Simulation summary

At the r2SCAN+rVV10 level, monoclinic Ag4Br2Cl2F (C2/m) shows an energy above the hull (EAH) of 13 meV per atom, an atomization energy per atom of 2.80 eV atom⁻¹, a DOS(EF) of 0.73 per eV per atom, a bare electronic specific heat coefficient γ of 15.39 mJ/(mol K²) and a volumetric mass density of 5.84 g/cc.

According to r²SCAN, tetragonal Sc-Pt-In compound ScPt2In (P4/mmm) has an energy above the hull (EAH) of 43 meV per atom, an atomization energy per atom of 5.43 eV atom⁻¹, a DOS(EF) of 0.41 per eV per atom, a bare electronic specific heat coefficient γ of 3.84 mJ/(mol K²), a volumetric mass density of 12.94 g/cc and a formation energy with SOC of -0.943 eV atom⁻¹.

At the r²SCAN level, tetragonal Ba-Mg-Au-Zn compound Ba2MgAu3Zn4 (P-4m2) shows an energy above the hull (EAH) of 70 meV per atom, an atomization energy per atom of 2.65 eV atom⁻¹, a DOS(EF) of 0.45 per eV per atom, a bare electronic specific heat coefficient γ of 10.7 mJ/(mol K²), a volumetric mass density of 8.30 g/cc and a formation energy with SOC of -0.464 eV atom⁻¹.

According to r²SCAN, Y4AgInO (Cmcm) has an energy above the hull (EAH) of 86 meV per atom, an atomization energy per atom of 4.65 eV atom⁻¹, a DOS(EF) of 0.19 per eV per atom, a bare electronic specific heat coefficient γ of 3.22 mJ/(mol K²) and a volumetric mass density of 5.83 g/cc.

At the r²SCAN level, Sc3ZrC2Sb2 (P3m1) shows an energy above the hull (EAH) of 96 meV per atom, an atomization energy per atom of 5.64 eV atom⁻¹, a DOS(EF) of 0.52 per eV per atom, a bare electronic specific heat coefficient γ of 9.92 mJ/(mol K²), a volumetric mass density of 5.70 g/cc and a formation energy with SOC of -0.874 eV atom⁻¹.

According to r²SCAN, orthorhombic Y-In compound Y3In11 (Immm) has an energy above the hull (EAH) of 157 meV per atom, an atomization energy per atom of 3.06 eV atom⁻¹, a DOS(EF) of 0.45 per eV per atom, a bare electronic specific heat coefficient γ of 14.8 mJ/(mol K²) and a volumetric mass density of 7.01 g/cc.

At the r²SCAN level, tetragonal nickel indium silicide Ni15In4Si (P4/mmm) shows an energy above the hull (EAH) of 62 meV per atom, an atomization energy per atom of 4.32 eV atom⁻¹, a DOS(EF) of 0.73 per eV per atom, a bare electronic specific heat coefficient γ of 34.4 mJ/(mol K²) and a volumetric mass density of 9.31 g/cc.

At the r2SCAN+U level, Fr2Cu3FeF12 (C2/m) shows an energy above the hull (EAH) of 0.0 meV per atom, a DOS(EF) of 0.10 per eV per atom, a bare electronic specific heat coefficient γ of 4.3 mJ/(mol K²), a volumetric mass density of 5.52 g/cc and a formation energy with SOC of -2.328 eV atom⁻¹.

At the r²SCAN level, orthorhombic Co-Ni-Pt compound CoNi2Pt6 (Fmmm) shows an energy above the hull (EAH) of 0.0 meV per atom, an atomization energy per atom of 5.48 eV atom⁻¹, a DOS(EF) of 0.77 per eV per atom, a bare electronic specific heat coefficient γ of 16.38 mJ/(mol K²), a volumetric mass density of 17.83 g/cc and a formation energy with SOC of -0.120 eV atom⁻¹.

At the r²SCAN level, triclinic Fe-Co-Ni compound FeCo7Ni4 (P-1) shows an energy above the hull (EAH) of 46 meV per atom, an atomization energy per atom of 4.71 eV atom⁻¹, a DOS(EF) of 0.71 per eV per atom, a bare electronic specific heat coefficient γ of 20.0 mJ/(mol K²) and a volumetric mass density of 8.93 g/cc.

At the r²SCAN level, tetragonal gadolinium magnesium germanide Gd2MgGe2 (P4/mbm) shows an energy above the hull (EAH) of 0.0 meV per atom, an atomization energy per atom of 4.34 eV atom⁻¹, a DOS(EF) of 0.21 per eV per atom, a bare electronic specific heat coefficient γ of 2.40 mJ/(mol K²) and a volumetric mass density of 7.01 g/cc.

At the r²SCAN level, tetragonal Y-Zr-Ir-Ga compound Y2ZrIr4Ga3 (P-4m2) shows an energy above the hull (EAH) of 65 meV per atom, an atomization energy per atom of 5.94 eV atom⁻¹, a DOS(EF) of 0.44 per eV per atom, a bare electronic specific heat coefficient γ of 10.4 mJ/(mol K²), a volumetric mass density of 11.01 g/cc and a formation energy with SOC of -0.833 eV atom⁻¹.

According to r²SCAN, tetragonal Rh-Au-Zn compound Rh2AuZn3 (P4/mmm) has an energy above the hull (EAH) of 21 meV per atom, an atomization energy per atom of 3.53 eV atom⁻¹, a DOS(EF) of 0.25 per eV per atom, a bare electronic specific heat coefficient γ of 3.54 mJ/(mol K²), a volumetric mass density of 11.83 g/cc and a formation energy with SOC of -0.417 eV atom⁻¹.

At the r²SCAN level, orthorhombic Au-In-Ga compound Au8In2Ga (Immm) shows an energy above the hull (EAH) of 23 meV per atom, an atomization energy per atom of 3.31 eV atom⁻¹, a DOS(EF) of 0.28 per eV per atom, a bare electronic specific heat coefficient γ of 7.2 mJ/(mol K²), a volumetric mass density of 15.2 g/cc and a formation energy with SOC of -0.122 eV atom⁻¹.

According to r²SCAN, MgIn4Sn3 (Immm) has an energy above the hull (EAH) of 122 meV per atom, an atomization energy per atom of 2.56 eV atom⁻¹, a DOS(EF) of 0.41 per eV per atom, a bare electronic specific heat coefficient γ of 7.68 mJ/(mol K²), a volumetric mass density of 6.60 g/cc and a formation energy with SOC of 0.073 eV atom⁻¹.

According to r²SCAN, tetragonal V-Cr-Rh compound V2CrRh (P4/mmm) has an energy above the hull (EAH) of 72 meV per atom, an atomization energy per atom of 4.79 eV atom⁻¹, a DOS(EF) of 0.80 per eV per atom, a bare electronic specific heat coefficient γ of 7.52 mJ/(mol K²) and a volumetric mass density of 7.91 g/cc.

At the r²SCAN level, tetragonal silver copper indium sulfide Ag2CuInS4 (I-4) shows an energy above the hull (EAH) of 78 meV per atom, an atomization energy per atom of 3.29 eV atom⁻¹, a DOS(EF) of 0.82 per eV per atom, a bare electronic specific heat coefficient γ of 15.52 mJ/(mol K²) and a volumetric mass density of 4.93 g/cc.

At the r²SCAN level, VFeRuSi (F-43m) shows an energy above the hull (EAH) of 38 meV per atom, an atomization energy per atom of 5.54 eV atom⁻¹, a DOS(EF) of 0.50 per eV per atom, a bare electronic specific heat coefficient γ of 4.72 mJ/(mol K²) and a volumetric mass density of 8.04 g/cc.

According to r²SCAN, tetragonal Zr-Pd-Al compound ZrPd6Al (P4/mmm) has an energy above the hull (EAH) of 0.0 meV per atom, an atomization energy per atom of 4.99 eV atom⁻¹, a DOS(EF) of 0.28 per eV per atom, a bare electronic specific heat coefficient γ of 5.28 mJ/(mol K²) and a volumetric mass density of 10.3 g/cc.

At the r2SCAN+rVV10 level, rhombohedral La8GeSe4S3 (R-3m) shows an energy above the hull (EAH) of 9 meV per atom, an atomization energy per atom of 5.84 eV atom⁻¹, a DOS(EF) of 0.47 per eV per atom, a bare electronic specific heat coefficient γ of 17.8 mJ/(mol K²) and a volumetric mass density of 6.04 g/cc.

According to r²SCAN, Y3PtZn3 (Imm2) has an energy above the hull (EAH) of 63 meV per atom, an atomization energy per atom of 3.84 eV atom⁻¹, a DOS(EF) of 0.75 per eV per atom, a bare electronic specific heat coefficient γ of 12.39 mJ/(mol K²), a volumetric mass density of 7.07 g/cc and a formation energy with SOC of -0.632 eV atom⁻¹.

According to r²SCAN, monoclinic Pd-Pt-Au compound Pd4Pt3Au (C2/m) has an energy above the hull (EAH) of 32 meV per atom, an atomization energy per atom of 4.63 eV atom⁻¹, a DOS(EF) of 1.39 per eV per atom, a bare electronic specific heat coefficient γ of 26.16 mJ/(mol K²), a volumetric mass density of 16.32 g/cc and a formation energy with SOC of -0.038 eV atom⁻¹.

At the r²SCAN level, hexagonal ordered SrZnGe0.5Si0.5 (P-6m2) shows an energy above the hull (EAH) of 1 meV per atom, an atomization energy per atom of 3.09 eV atom⁻¹, a DOS(EF) of 0.16 per eV per atom, a bare electronic specific heat coefficient γ of 1.11 mJ/(mol K²) and a volumetric mass density of 4.66 g/cc.

According to r²SCAN, orthorhombic zirconium nickel nitride Zr2NiN (Cmcm) has an energy above the hull (EAH) of 89 meV per atom, an atomization energy per atom of 6.32 eV atom⁻¹, a DOS(EF) of 0.67 per eV per atom, a bare electronic specific heat coefficient γ of 6.28 mJ/(mol K²) and a volumetric mass density of 7.32 g/cc.